Simulation summary

1. Pb₄SrTe₅ (space group No. 166): DFT-r2SCAN ρ_calc 7.257 g/cm3, avg. NN distance rNN 3.283 Å, a-axis lattice constant 4.649 Å, lattice parameter c 57.01 Å, mean distance d_avg of the 6 nearest atoms from the Pb site 3.277 Å
2. non-crystalline hafnium silicon aluminum oxide (Hf₀.₅₄Si₀.₃₇Al₀.₀₉O₁.₉₅₅): r2SCAN+rVV10 (remark: a learned potential made the glass) volumetric mass density 6.159 g/cm3, modulus of elasticity in tension 111 GPa, mean number of nearest neighbours around a cation 5.18, mean bond length 1.939 Å, per-atom formation energy -3.36 eV per atom
3. Ge₄S₃SeTe₄ (space group No. 156): rVV10 ρ_calc 5.236 g/cm3, avg. NN distance rNN 2.724 Å, a-axis lattice constant 3.575 Å, lattice parameter c 27.97 Å, mean distance d_avg of the 6 nearest atoms from the Ge site 2.843 Å
4. LaNbSi₃ (space group No. 194): DFT-r2SCAN ρ_calc 5.37 g/cm3, energy relative to competing phases 7 meV atom⁻¹, cohesive energy 5.55 eV per atom, DOS at EF 0.51 per eV per atom
5. AuScO₂ (space group No. 166): r2SCAN+rVV10 ρ_calc 8.33 g/cm3, cohesive energy 5.89 eV per atom
6. MnCoB (space group No. 51): DFT-r2SCAN ρ_calc 7.45 g/cm3, energy relative to competing phases -54 meV atom⁻¹, cohesive energy 5.09 eV per atom, DOS at EF 0.34 per eV per atom
7. TiSiOF₆ (space group No. 2): r2SCAN+rVV10 ρ_calc 2.63 g/cm3, energy relative to competing phases 24 meV atom⁻¹, cohesive energy 5.46 eV per atom
8. TiVPd₄ (space group No. 47): DFT-r2SCAN ρ_calc 9.82 g/cm3